DFT-r2SCAN predicts that In4CuPt4 [P-6m2, No. 187] has a unit-cell volume of 171.0 Å³ and a number of formula units Z of 1. PET-MAD-S 1.6 (machine-learned potential) gives HgBe2SSe2 [P3m1] a unit-cell volume (Z = 1) of 118.8 Å³. CHGNet 0.3.0 (machine-learned potential) gives K3CsH4 [I4/mmm, No. 139] a unit-cell volume (16 atoms) of 395.5 Å³ and a volume per atom of 24.72 Å³. HSE06+D3 gives Sb2O3 [P212121] a unit-cell volume (40 atoms) of 620.4 Å³. DFT (LDA) predicts that Fe2AlSi [Fm-3m, No. 225] has a unit-cell volume of 165.6 Å³ and a number of atoms in the cell of 16. DFT-PBEsol gives Cd4SSe3 [P-43m, No. 215] a unit-cell volume of 218.7 Å³, a number of formula units Z of 1 and a volume per atom of 27.34 Å³. DFT-PBEsol gives InGa2Al2Sb5 [R3m] a unit-cell volume (hexagonal axes, 30 atoms) of 902.1 Å³. DFT-r2SCAN gives HfSnGe2O8 [P2, No. 3] a unit-cell volume (12 atoms) of 127.1 Å³ and a volume per atom of 10.59 Å³. TPSS gives SnAgTa6 [Pm-3, No. 200] a unit-cell volume of 144.9 Å³ and a number of atoms in the cell of 8. r²SCAN+rVV10 gives CsSb5Te8 [C2/m, No. 12] a unit-cell volume (28 atoms) of 1007 Å³ and a volume per atom of 35.98 Å³. GFN1-xTB (tight binding) gives W3S2 [I4/mmm, No. 139] a unit-cell volume of 164.6 Å³, a number of atoms in the cell of 10 and a volume per atom of 16.46 Å³. optB88-vdW gives InLuCl2Br4 [C2, No. 5] a unit-cell volume of 491.0 Å³, a number of formula units Z of 2 and a volume per atom of 30.69 Å³. DFT-r2SCAN gives CdZn3Pt4La3 [Cm, No. 8] a unit-cell volume (Z = 2) of 464.5 Å³. DFT-r2SCAN predicts that RhZrTa4 [P4/mmm, No. 123] has a unit-cell volume (6 atoms) of 107.8 Å³. vdW-DF-cx predicts that SnWS4 [P-3m1, No. 164] has a unit-cell volume of 235.9 Å³ and a number of atoms in the cell of 12. DFT-r2SCAN predicts that Pb5STe4 [R3m, No. 160] has a unit-cell volume (hexagonal axes) of 1301 Å³ and a number of atoms in the cell of 30.